Computed values

At the r2SCAN+rVV10 level, the Pnnm OsP2(101)/P4/nmm LaOF(001) interface shows an interfacial work of separation of 0.956 J/m2, a d_min (film–substrate) of 2.25 Å and a dipole-induced potential shift at the interface of 0.238 eV.

At the r2SCAN meta-GGA level, ScHfPd2 [No. 225] shows an ε′(633 nm) of -5.9 and an imaginary part of the dielectric constant at a wavelength of 633 nm of 6.8.